## wurtzite gallium mononitride (P63mc), N-site F
r2SCAN with HSE06 band edges results
remark: further charges may be stable
transition level above valence band (+2/0): 2.65 eV
transition level below conduction band (+2/0): 0.54 eV

## Os2Mg4LiH13 (P63/mmc), Li-on-Mg antisite defect, Wyckoff 4f, x = 1/3, y = 2/3, z = 0.55
r2SCAN with HSE06 band edges results
remark: further charges may be stable
transition level above valence band (+1/-1): 1.42 eV
transition level below conduction band (+1/-1): 3.17 eV

## SnBiSbO6 (P-31c), Sn-site Mn
HSE results
transition level above valence band (0/-1): 1.51 eV
transition level below conduction band (0/-1): 1.93 eV
transition level above valence band (-1/-2): 2.31 eV
transition level below conduction band (-1/-2): 1.14 eV

## laurionite-type lead hydroxide iodide, O-site S
r2SCAN with HSE06 band edges results
transition level above valence band (+2/+1): 0.57 eV
transition level below conduction band (+2/+1): 3.11 eV
transition level above valence band (+1/0): 0.60 eV
transition level below conduction band (+1/0): 3.09 eV
transition level above valence band (0/-2): 3.13 eV
transition level below conduction band (0/-2): 0.55 eV

## RbNa2BO3 (Pmmn), interstitial Na
HSE results
transition level above valence band (+1/0): 4.70 eV
transition level below conduction band (+1/0): 0.15 eV

## InSbSe (Pm), interstitial H
r2SCAN+rVV10 with HSE06 band edges results
transition level above valence band (+1/-1): 0.74 eV
transition level below conduction band (+1/-1): 0.62 eV

## magnesium metaniobate (Pbcn), Mg self-interstitial
r2SCAN with HSE06 band edges results
transition level above valence band (+2/+1): 4.17 eV
transition level below conduction band (+2/+1): 1.03 eV

## CaAl4S7 (Pmn21), interstitial S
r2SCAN with HSE06 band edges results
remark: further charges may be stable
transition level above valence band (+2/0): 1.31 eV
transition level below conduction band (+2/0): 3.21 eV
transition level above valence band (0/-2): 2.68 eV
transition level below conduction band (0/-2): 1.84 eV

## Y3LaO6 (C2), La-on-Y antisite defect, 4c position, (x, y, z) = (0.24, 0.28, 0.74)
r2SCAN with HSE06 band edges results
remark: further charges may be stable
transition level above valence band (0/-1): 4.86 eV
transition level below conduction band (0/-1): 0.33 eV

## double perovskite NbInSr2O6 (P21/c), In-on-Sr antisite defect
DD-RSH-CAM results
transition level above valence band (+1/-1): 4.29 eV
transition level below conduction band (+1/-1): 2.25 eV

## M-type lutetium orthotantalate (C2/c), O vacancy, on the 8f position with (x, y, z) = (0.25, 0.47, 0.22)
DD-RSH-CAM results
transition level above valence band (-1/-2): 6.60 eV

## AlInCu2Se4 (I-42m), In-site Mg
r2SCAN with HSE06 band edges results
transition level above valence band (0/-1): 0.08 eV
transition level below conduction band (0/-1): 1.10 eV

## tetragonal rutile tin(IV) oxide, Sn-site In neighboring Sn-site Zn
PBE0 results
transition level above valence band (-2/-3): 2.33 eV

## Sc4Ba3O9 (R-3m), interstitial H
r2SCAN with HSE06 band edges results
transition level above valence band (+1/-1): 3.01 eV
transition level below conduction band (+1/-1): 1.95 eV

## Al2SbAs (I-42d), Sb self-interstitial
r2SCAN+rVV10 with HSE06 band edges results
remark: further charges may be stable
transition level above valence band (+3/+1): 0.26 eV
transition level below conduction band (+3/+1): 1.57 eV

## Ag2BeSiS4 (I-4), interstitial H
r2SCAN with HSE06 band edges results
transition level above valence band (+1/-1): 1.82 eV
transition level below conduction band (+1/-1): 1.56 eV

## Ga2SrAs2 (P2/m), As-site S, 2n position, fractional coordinates 0.24, 0.5, 0.02
HSE results
transition level above valence band (+1/0): 0.83 eV
transition level below conduction band (+1/0): 0.00 eV

## GaInN2 (I-42d), N-site O
HSE results
transition level above valence band (+1/0): 1.49 eV
transition level below conduction band (+1/0): 0.01 eV

## PdCa2O4 (Pbam), Ca self-interstitial
r2SCAN with HSE06 band edges results
remark: further charges may be stable
transition level above valence band (+2/0): 0.98 eV
transition level below conduction band (+2/0): 1.46 eV

## cubic aluminium arsenide, As-site O neighboring As-site O
HSE results
remark: the host may rearrange around O_As–O_As(0)
transition level above valence band (+2/0): 0.60 eV
transition level below conduction band (+2/0): 1.49 eV

## indium(II) sulfide (Pnnm), interstitial H
HSE results
transition level above valence band (+1/-1): 1.80 eV
transition level below conduction band (+1/-1): 0.40 eV

## cubic trimagnesium dinitride, N-site O, 24d site (0.28, 0, 0.25)
r2SCAN with HSE06 band edges results
remark: further charges may be stable
transition level above valence band (+1/0): 2.72 eV
transition level below conduction band (+1/0): 0.03 eV

## alpha-aluminum(III) oxide (R-3c), Al-site As
HSE results
transition level above valence band (-2/-4): 7.57 eV
transition level below conduction band (-2/-4): 0.53 eV

## lithium hexafluoroarsenate(V) (R-3), F self-interstitial
HSE results
transition level above valence band (+1/0): 1.21 eV
transition level below conduction band (+1/0): 7.17 eV
transition level above valence band (0/-1): 4.82 eV
transition level below conduction band (0/-1): 3.55 eV